Calculated properties

According to HSE06, SrCuMnSe3 (space group P21/m) has a calculated energy band gap of 0.00 eV.
At the r2SCAN+rVV10 with HSE06 band edges level, Sr at the Au position (Sr$_{Au}$) in BaLaAuTeSe$_2$ (space group Cmcm) (under the most favorable growth conditions for the defect) shows a formation energy with the Fermi level at midgap of 3.28 eV.
According to r2SCAN with HSE06 band edges, Y on W's site in YWN3 (space group P21/m) (remark: further charges may be stable) has a zero-phonon line energy E$_{ZPL}$ for capture of a hole by the defect with charge -3 of 1.24 eV, a Franck–Condon relaxation energy on hole trapping by the -3 charge state of 0.41 eV, an average phonon energy for hole capture in charge state -3 of 36 meV, a lower limit of the Huang-Rhys parameter for hole capture at q = -3 of 11.4, a classical hole capture barrier from the configuration coordinate diagram (initial charge -3) of 0.41 eV and a free-to-bound emission peak (radiative hole capture, initial q = -3) of 0.83 eV.
At the r2SCAN+rVV10 with HSE06 band edges level, Sr at the Ag position (Sr$_{Ag}$) in K$_5$AgO$_2$S (space group P4/mmm) shows a number of singly occupied orbitals in the +1 charge state of 0.00 and a number of singly occupied orbitals in the 0 charge state of 1.
According to r2SCAN, GdPt$_2$Sn (space group P6$_3$/mmc) has an electric field gradient V$_{zz}$ at Gd of -7.84 ×10²¹ V/m², a η of the EFG at Gd of 0.00, an absolute value of eQV_zz/h at the gadolinium nucleus of 241 MHz, a maximum gadolinium nuclear quadrupole resonance (NQR) frequency of 120 MHz, an electric field gradient V$_{zz}$ at Sn of 17.6 ×10²¹ V/m² and a η of the EFG at Sn of 0.00.
According to r2SCAN, Ni$_5$CoSe$_8$ (space group F$\bar{4}$3m) has a Co magnetic moment of 1.84 μ_B.
According to r2SCAN+rVV10, CsInTe2 (space group I4/mcm) has a shear modulus of elasticity of 12 GPa and an elastic modulus of 29 GPa.
According to r2SCAN, Sc$_3$ZrCu$_2$ (space group P4/mmm) ((001) in-plane biaxial strain of +1.2%) has a lowest zone-centre optic mode frequency (negative when imaginary) of 93.19 cm⁻¹.
At the r2SCAN level, A15 triniobium aluminide (space group Pm$\bar{3}$n) shows an absorptive part of the interband relative permittivity at 3 eV of 22 and an absorptive part of the interband relative permittivity at 5 eV of 11.
At the PBEsol level, MgZrIrIn (space group F$\bar{4}$3m) (+3% [110] uniaxial strain) shows a lowest zone-centre optic mode frequency (negative when imaginary) of 119.1 cm⁻¹.
At the r2SCAN level, CdIrF$_6$ (space group R$\bar{3}$) shows a shear modulus of elasticity of 13.3 GPa, an elastic modulus of 34.6 GPa, a Poisson's ratio ν of 0.30, a crystal density of 6.22 g/cc, a modulus of hydrostatic compression of 27.2 GPa and an elastic anisotropy index Aᵁ of 4.8.
According to r2SCAN+rVV10, the B-terminated ScB$_2$ (11$\bar{2}$1)/Sr (111) interface has an interfacial cleavage energy of 2.42 J/m2, a work of adhesion W$_{ad}$ (at most 2γ_metal) of 0.86 J/m2, a wetting angle θ of 0 ° and an interface spacing of 1.76 Å.